| crystal | symmetry | case | theory | frequency at which the normalised accumulated lattice thermal conductivity reaches 50% [cm⁻¹] | frequency at which the normalised accumulated lattice thermal conductivity reaches 90% [cm⁻¹] |
|---|---|---|---|---|---|
| MgF2 | I41/amd | at 300 K | r²SCAN | 112 | 287 |